## Ba₄Sn₃Ge₉ [Cm]
DFT-HSE06 results
calculated energy band gap: 0.00 eV

## α-TeI [P-1]
r2SCAN+rVV10 results
5s-projected electron count per Te site in the occupied bands: 1.9
centre of gravity of the occupied Te 5s states with respect to the top of the valence band: -11.08 eV
5p-projected electron count per Te site in the occupied bands: 3.8
centre of gravity of the occupied Te 5p states with respect to the top of the valence band: -2.91 eV
5p-projected electron count per I site in the occupied bands: 5.2
centre of gravity of the occupied I 5p states with respect to the top of the valence band: -1.95 eV

## La₈AgAl₂ [Immm]
DFT-r2SCAN results
plasma energy: 2.44 eV
RMS Fermi velocity: 2.46 ×10⁵ m/s
resistivity–mean free path product (ρλ): 21.8 ×10⁻¹⁶ Ω m²
smallest intraband plasma frequency: 2.20 eV
Drude plasma energy (maximum over directions): 2.56 eV
product of resistivity and electron mean free path along the most favourable axis: 20.2 ×10⁻¹⁶ Ω m²

## rutile tin dioxide [P4₂/mnm], Al_Sn-Zn_Sn complex
DFT-HSE06 results
remark: the host may rearrange around Al_Sn–Zn_Sn(-1)
μ_spin(q = -1): 0 μB